DFT results

[r2SCAN] PaIr3 (Pm-3m), (111) surface: work function = 4.35 eV
[r2SCAN] Ir6BeGa4Al (No. 12), (001) facet: work function = 5.08 eV
[optB88-vdW] MoReS4, atomically thin sheet, +3% biaxial strain in its plane: work function = 4.64 eV
[r2SCAN] Ba2TbWO6 (No. 225), (111) facet: work function = 2.99 eV
[r2SCAN+rVV10] KSrRh3PtBi4 (No. 2), (011) facet: work function = 3.86 eV
[r2SCAN] Ti7TaN8 (Fm-3m), (100) surface, ending in Ti4N4 over Ti3TaN4: work function = 2.78 eV
[r2SCAN] Mo4O11 (Pnma), (100) surface, ending in half a plane of O over MoO: work function = 6.13 eV
[r2SCAN+rVV10] Gd5IrTe4 (I4/m), (310) surface: work function = 3.26 eV
[r2SCAN] HfCu2P2 (No. 164), (10-11) facet, top layer Cu, then P: work function = 4.19 eV
[r2SCAN] YB2C2 (No. 127), (100) facet, top layer half a layer of Y, then B: work function = 2.16 eV
[HISS] CrPd3Cu3, (0001)-oriented film, about 11 Å thick (on the ordered crystal's own axes) (remark: not the ground state): work function = 4.82 eV
[r2SCAN] Ta4BeAl (P4/mcc), (211) surface: work function = 4.45 eV
[r2SCAN] Sc4PtZn2Ga (R-3m), (0001) surface, ending in Zn over Sc: work function = 4.24 eV
[r2SCAN] Ba2LuIrO6 (Fm-3m), (111) surface, ending in half a plane of Lu over BaO3: work function = 1.79 eV
[r2SCAN] La5Ni6In11 (Cmmm), (100) surface, ending in In over 2 La: work function = 3.20 eV
[HISS] TaCo4Ga3 (No. 139), (100) facet, 8.2 Å film (remark: doubtful): work function = 4.48 eV
[r2SCAN] UAu2 (No. 191), (10-10) facet, 4.1 Å film (remark: not the ground state): work function = 4.69 eV
[r2SCAN] LaIn3 (No. 221), (110) facet: work function = 3.73 eV
[r2SCAN] HoCo3Cu2 (No. 191), (10-11) facet, top layer half a layer of Cu, then half a layer of Co and Cu: work function = 4.19 eV
[r2SCAN] Ti2TaN3 (No. 194), (10-10) facet: work function = 3.40 eV
[LDA] PdNiSb (F-43m), (110) surface, 4.1 Å film: work function = 4.96 eV
[r2SCAN] Mn5Si3-type Y5Si3, (0001) facet, top layer 2 Y, then Y3Si3: work function = 2.33 eV [measured: Y5Si3 (P63/mcm): work function 3.5 eV]
[LDA] Nb6MoRu (No. 139), (100) facet, 11.3 Å film: work function = 4.19 eV
[r2SCAN] TaSi (No. 71), (101) facet, top layer Ta, then 2 Si: work function = 3.34 eV